First-principles data

We ran r²SCAN on Ga₂Pt₂MnTi [P3̄m1] and found that its elastic stiffness constant C11 is 286 GPa, its elastic stiffness constant C12 is 147 GPa, its elastic stiffness constant C13 is 93.6 GPa, its elastic stiffness constant C33 is 208 GPa, its elastic stiffness constant C44 is 40.2 GPa and its elastic stiffness constant C14 is 11.6 GPa.
We ran r2SCAN+rVV10 on C₉H₆O [P2₁2₁2₁] and found that its splitting of the top two valence bands is 0.00 eV.
When WAl₂CN₂ [P3m1] is calculated with r²SCAN, the plasma energy (minimum over polarisation directions) is 0.02 eV, the second-largest principal plasma energy ħω_p as a fraction of the largest is 1, the flat-surface absorptance averaged over the solar spectrum is 61 %, the Q_LSP (−ε′/ε″) at 555 nm is 0.00 and the R at 555 nm is 17 %.
We ran r2SCAN with the coupling to phonons on Bi₂SnIn [P4̄m2] and found that its electronic specific heat coefficient γ calculated with r2SCAN is 3.53 mJ/(mol K²).
We ran SevenNet-0 (machine-learned potential) on AlW [P4/mmm] and found that its lowest zone-center optical phonon frequency (negative if imaginary) is 68.29 cm⁻¹.
When Sc₄SiTe₄ [I4/m] is calculated with r²SCAN, the volume per atom is 27.4 Å3/atom.
When Ag₂NaSbBr₆ [R3] is calculated with DD-RSH-CAM, the calculated largest spacing between adjacent energy levels near the Fermi level is 4.299 eV and the calculated energy separation between the highest filled and lowest empty states is 4.299 eV.
When AcLi₃P₂ [P3̄m1] is calculated with HSE, the calculated bandgap energy is 1.26 eV.
We ran HSE06 + spin-orbit coupling on the interface of AlSb₀.₇₅As₀.₂₅ with Hg₀.₄₃₇₅Cd₀.₅₆₂₅S₀.₆₈₇₅Te₀.₃₁₂₅, pseudomorphic on InAs(110) and found that its hole barrier from AlSb0.75As0.25 into Hg0.4375Cd0.5625S0.6875Te0.3125 is 0.535 eV, its calculated band gap of AlSb0.75As0.25 is 1.47 eV and its calculated band gap of Hg₀.₄₃₇₅Cd₀.₅₆₂₅S₀.₆₈₇₅Te₀.₃₁₂₅ is 0.657 eV.
We ran GGA-PBEsol on ordered Cd₀.₂₅Zn₀.₇₅S [P4̄m2] and found that its lowest zone-center optical phonon frequency (negative if imaginary) is 55.33 cm⁻¹, its average high-frequency dielectric constant is 6.200, its static refractive index n(0) averaged over directions is 2.490 and its signed birefringence (nε − nω) is 0.014.
When AlNi₂Si₃ [I4̄2d] is calculated with r²SCAN, the magnetic moment is 0.00 μ_B/atom.
When Al₄CoLaGe₂ [R3̄m] is calculated with PBEsol+DMFT, the maximum long-time d-shell magnetic moment in the paramagnetic phase is 0.101 μB, the largest instantaneous d-electron local moment is 1.290 μB and the mass enhancement m*/m is 1.111.
We ran r2SCAN + spin-orbit coupling on Sb₂S₃ (antimony sulfide) [C2/m] (remark: The undoped crystal's own electrons and holes change the coefficient by 10 μV/K or more up to 10¹⁸ per cm³ at 900 K, and the second set's often at heavier doping and lower temperature too. Those values hang on the gap, and on giving electrons and holes the same relaxation time. r2SCAN usually makes a gap too narrow. HSE06 gives these bands a gap of 1.69 eV) and found that its S (undoped, 900 K) is -362 μV K⁻¹.
We ran r²SCAN on an In₃Rh₄Ti(101) slab [I4/mmm] (outermost layer In, subsurface Rh and Ti and, on the other side, outermost layer Rh, subsurface In) and found that its averaged surface energy E_surf is 1.72 J/m² and its mean surface stress (fxx + fyy)/2 (tension positive) is 2.4 N/m.
When Fm3̄m CaO(100) deposited on I4/mmm OsAl₂(001) is calculated with r2SCAN+rVV10 with HSE06 band edges, the hole barrier from CaO into OsAl₂ is -4.61 eV and the electron barrier from OsAl₂ into CaO is -0.34 eV.
When CrTiN₂ [P4/mmm] is calculated with PBEsol+DMFT, the maximum long-time d-shell magnetic moment in the paramagnetic phase is 2.466 μB and the largest instantaneous d-electron local moment is 2.836 μB.
When Al₁₀Ir₂Y [Cmcm] is calculated with r²SCAN, the optical reflectivity R at 450 nm is 59 %, the optical reflectivity R at 550 nm is 60 %, the optical reflectivity R at 633 nm is 58 % and the optical reflectivity R at 650 nm is 57 %.
We ran r²SCAN on the (130) surface of CaLaCuSe2S [Cmcm] (ending in Cu over CaS) and found that its perpendicular relaxation of the outermost copper atoms away from the slab's central plane is -0.56 Å.
When MnBi₃O₇ [Pm] is calculated with r2SCAN+U and HSE06, the high-frequency dielectric constant is 7.02, the ionic dielectric constant ε_ion is 22.1, the refractive index is 2.65, the birefringence magnitude is 0.091, the sub-bandgap reflectance is 0.204 and the electronic polarizability volume is 24.3 Å³ per formula unit.
When RaPb3F8 [I4/mmm] is calculated with r²SCAN, the mean Ra Bader volume is 27.2 Å3, the mean Pb Bader volume is 21.3 Å3 and the mean F Bader volume is 15.5 Å3.
When trechmannite AgAsS₂ is calculated with r²SCAN, the E_hull is 0.0 meV/atom, the cohesive energy is 3.09 eV/atom and the crystallographic density Dx is 4.64 g cm⁻³. When it is measured, the density is 4.77 g/cm³ (trechmannite, synthetic, X-ray density).
We ran r2SCAN+U on Ni2PtNpO8 [Cmmm] and found that its magnetization is 0.43 T and its spin polarization ratio at the Fermi level is 99 %.
We ran r²SCAN on TiNbSi2Sb2 [P4mm] and found that its n(Sb 5s) per atom summed over filled states is 1.6, its occupied Sb 5s band center relative to the Fermi level is -9.51 eV, its n(Sb 5p) per atom summed over filled states is 3.3 and its occupied Sb 5p band center relative to the Fermi level is -3.31 eV.
When CaFe₂CmO₆ [P1̄] is calculated with r2SCAN+U, the magnitude of the Cm spin magnetic moment with spin-orbit coupling is 6.18 μB.